{"formula": "Ca2Pt3O8", "sg": "R-3m, rhombohedral", "xc": "r2SCAN", "electron–LO-phonon coupling constant αe": 1.56, "polaron binding energy for electrons [meV]": 99, "polaron-renormalized electron effective mass [m₀]": 2.0, "Fröhlich α (holes)": 2.19, "polaron binding energy Ep (holes) [meV]": 140, "m* (hole polaron) [m₀]": 4.9}
{"formula": "Li2SnSe3", "sg": "Cc", "xc": "r²SCAN+rVV10 and r²SCAN", "electron–LO-phonon coupling constant αe": 0.869, "polaron binding energy for electrons [meV]": 26, "polaron-renormalized electron effective mass [m₀]": 0.39, "Fröhlich α (holes)": 1.43, "polaron binding energy Ep (holes) [meV]": 45, "m* (hole polaron) [m₀]": 1.2}
{"formula": "HgBeSe2", "sg": "Pna2_1, orthorhombic", "xc": "r2SCAN", "electron–LO-phonon coupling constant αe": 0.634, "polaron binding energy for electrons [meV]": 13, "polaron-renormalized electron effective mass [m₀]": 0.17, "Fröhlich α (holes)": 1.30, "polaron binding energy Ep (holes) [meV]": 27, "average LO phonon energy [meV]": 20}
{"formula": "Y3ScO6", "sg": "Ia-3, cubic", "xc": "r2SCAN", "electron–LO-phonon coupling constant αe": 2.15, "polaron binding energy for electrons [meV]": 166, "polaron-renormalized electron effective mass [m₀]": 1.1, "Fröhlich α (holes)": 6.92, "average LO phonon energy [meV]": 75}
{"formula": "Rb4CdCl6", "sg": "R-3c, rhombohedral", "xc": "r²SCAN+rVV10 and r²SCAN", "electron–LO-phonon coupling constant αe": 3.59, "polaron binding energy for electrons [meV]": 87, "polaron-renormalized electron effective mass [m₀]": 1.1, "average LO phonon energy [meV]": 23}
{"formula": "thallium vanadium sulfide", "sg": "I-43m, cubic", "xc": "r²SCAN+rVV10 and r²SCAN", "electron–LO-phonon coupling constant αe": 2.78, "polaron binding energy for electrons [meV]": 53, "polaron-renormalized electron effective mass [m₀]": 2.6, "Fröhlich α (holes)": 2.79, "polaron binding energy Ep (holes) [meV]": 54, "m* (hole polaron) [m₀]": 2.6}
{"formula": "Na3AlAs2", "sg": "Ibam, orthorhombic", "xc": "r2SCAN", "electron–LO-phonon coupling constant αe": 0.936, "polaron binding energy for electrons [meV]": 20, "polaron-renormalized electron effective mass [m₀]": 0.21, "average LO phonon energy [meV]": 21}
{"formula": "Mg2HgZnS4", "sg": "I-42m", "xc": "r2SCAN", "electron–LO-phonon coupling constant αe": 0.901, "polaron binding energy for electrons [meV]": 30, "polaron-renormalized electron effective mass [m₀]": 0.26, "Fröhlich α (holes)": 1.82, "polaron binding energy Ep (holes) [meV]": 62}
{"formula": "Ba6Mg11F34", "sg": "P-1, triclinic", "xc": "r2SCAN", "electron–LO-phonon coupling constant αe": 4.59, "polaron binding energy for electrons [meV]": 210, "polaron-renormalized electron effective mass [m₀]": 1.7, "Fröhlich α (holes)": 52.9, "average LO phonon energy [meV]": 43}
{"formula": "Ca3GeS4", "sg": "Pmm2, orthorhombic", "xc": "r2SCAN", "electron–LO-phonon coupling constant αe": 2.68, "polaron binding energy for electrons [meV]": 79, "average LO phonon energy [meV]": 28}
{"formula": "Rb2(N3)I", "sg": "P4/mbm, tetragonal", "xc": "r²SCAN+rVV10 and r²SCAN", "electron–LO-phonon coupling constant αe": 4.39, "polaron binding energy for electrons [meV]": 89, "average LO phonon energy [meV]": 19}
{"formula": "Rb2Pd3Se4", "sg": "Fddd", "xc": "r²SCAN+rVV10 and r²SCAN", "electron–LO-phonon coupling constant αe": 1.29, "polaron binding energy for electrons [meV]": 15, "Fröhlich α (holes)": 1.85, "polaron binding energy Ep (holes) [meV]": 22}
{"formula": "Ba2CaAs2", "sg": "P21/c", "xc": "r²SCAN+rVV10 and r²SCAN", "electron–LO-phonon coupling constant αe": 2.25, "polaron binding energy for electrons [meV]": 43, "polaron-renormalized electron effective mass [m₀]": 1.6, "Fröhlich α (holes)": 3.89, "polaron binding energy Ep (holes) [meV]": 76, "m* (hole polaron) [m₀]": 7.8}
{"formula": "In3AlAs4", "sg": "P-43m, cubic", "xc": "r²SCAN+rVV10 and r²SCAN", "electron–LO-phonon coupling constant αe": 0.087, "polaron binding energy for electrons [meV]": 2.7, "polaron-renormalized electron effective mass [m₀]": 0.053, "Fröhlich α (holes)": 0.287, "polaron binding energy Ep (holes) [meV]": 8.8}
{"formula": "Ga3AlO6", "sg": "R-3", "xc": "r2SCAN", "electron–LO-phonon coupling constant αe": 1.32, "polaron binding energy for electrons [meV]": 114, "polaron-renormalized electron effective mass [m₀]": 0.38, "average LO phonon energy [meV]": 85}
{"formula": "MgGaAlS4", "sg": "I-4", "xc": "r2SCAN", "electron–LO-phonon coupling constant αe": 0.852, "polaron binding energy for electrons [meV]": 40, "polaron-renormalized electron effective mass [m₀]": 0.39, "average LO phonon energy [meV]": 47}